ScGeTe in P4/nmm, #129
functional: DFT-r2SCAN
unit cell volume (Z = 2): 133.7 Å³